Calculated properties

[PBEsol] Ba3ZrSn2O9 (P4/mmm, no. 123): volume of the unit cell (Z = 1) = 213.6 Å³
[r2SCAN+U] MnInF5 (Pbam, no. 55): volume of the unit cell (28 atoms) = 418.0 Å³, volume per atom = 14.93 Å³
[r²SCAN] Mn6AlGaN2 (Fm-3m): volume of the unit cell = 488.7 Å³, number of atoms in the cell = 40
[r2SCAN+U+rVV10] C10H22CoN4O16P4 (P-1, no. 2): volume of the unit cell = 512.4 Å³, number of atoms in the cell = 57
[PBE] BeZnTe2 (P-4m2): volume of the unit cell = 103.7 Å³, number of formula units Z = 1, volume per atom = 25.92 Å³
[MACE-MPA-0 (machine-learned potential)] RuCo3PtSi10 (Imm2): volume of the unit cell = 421.0 Å³, number of atoms in the cell = 30, volume per atom = 14.03 Å³
[optPBE-vdW] CBiO3 (R-3m, no. 166): volume of the unit cell (hexagonal axes) = 424.7 Å³, number of atoms in the cell = 30
[r²SCAN] Cs2AcLaS3O (Pm, no. 6): volume of the unit cell = 255.0 Å³, number of formula units Z = 1
[rVV10] Ti2MnS6 (C2/m, no. 12): volume of the unit cell (18 atoms) = 344.3 Å³
[r2SCAN+rVV10] rhombohedral lanthanum ferrite: volume of the unit cell (hexagonal axes) = 362.4 Å³, number of atoms in the cell = 30
[r2SCAN+rVV10] Cd3O2Cl2 (P21/c, no. 14): volume of the unit cell (14 atoms) = 255.1 Å³
[r2SCAN+rVV10] IrVO4 (I41md, no. 109): volume of the unit cell = 244.8 Å³, number of formula units Z = 4
[PBE] RhCoAl2 (P4/mmm, no. 123): volume of the unit cell (4 atoms) = 50.59 Å³
[PBEsol] SmRh2B2C (I4/mmm): volume of the unit cell = 147.4 Å³, number of formula units Z = 2
[HSE06] L12 LuPt3 (Pm-3m, no. 221): volume of the unit cell = 66.84 Å³, number of atoms in the cell = 4, volume per atom = 16.71 Å³
[LDA] ZrTiSnS6 (R3): volume of the unit cell (hexagonal axes) = 544.8 Å³, number of atoms in the cell = 27
[r²SCAN] Dy2O2(CN2) (P-3m1, no. 164): volume of the unit cell (Z = 1) = 97.02 Å³
[SevenNet-l3i5 (machine-learned potential)] TaRuCN (R3m, no. 160): volume of the unit cell (hexagonal axes, 12 atoms) = 147.6 Å³
[PBEsol] Hf3GeO8 (Amm2, no. 38): volume of the unit cell = 255.8 Å³, number of atoms in the cell = 24
[MACE-MPA-0 (machine-learned potential)] HfZrMo (I4mm, no. 107): volume of the unit cell (6 atoms) = 122.0 Å³
[HSE06] MgAu2Zn5 (C2/m, no. 12): volume of the unit cell = 267.2 Å³, number of formula units Z = 2
[optB88-vdW] rhenium ditelluride (P63/mmc, no. 194): volume of the unit cell (Z = 2) = 166.9 Å³, volume per atom = 27.81 Å³
[PET-OMat-S (machine-learned potential)] Ta3RhCo4Ir4 (P2/m, no. 10): volume of the unit cell = 165.8 Å³, number of atoms in the cell = 12
[PBEsol] rubidium (Im-3m, no. 229): volume of the unit cell (2 atoms) = 172.4 Å³